Simulation summary

Cr4 Se8 Sr1 in R3̄m, at a temperature of 600 K
functional: r²SCAN+rVV10
median group velocity of heat-carrying phonons along the direction of highest thermal conductivity: 1.7 km s⁻¹
median relaxation time τ of the heat carriers in the direction of maximum thermal conductivity: 6.1 ps

1T-Gd₂CCl₂, at a temperature of 300 K
functional: r²SCAN+rVV10
median group velocity of heat-carrying phonons along the direction of highest thermal conductivity: 2.0 km s⁻¹
median relaxation time τ of the heat carriers in the direction of maximum thermal conductivity: 12 ps

MnMoSe4 in P-6m2, at 600 K
functional: r²SCAN+rVV10
median group velocity of heat-carrying phonons along the direction of highest thermal conductivity: 2.3 km s⁻¹
median relaxation time τ of the heat carriers in the direction of maximum thermal conductivity: 16 ps

B2 O6 Si1 Sr1 in R3̄, at a temperature of 300 K
functional: r2SCAN
median group velocity of heat-carrying phonons along the direction of highest thermal conductivity: 3.2 km s⁻¹
median relaxation time τ of the heat carriers in the direction of maximum thermal conductivity: 6.0 ps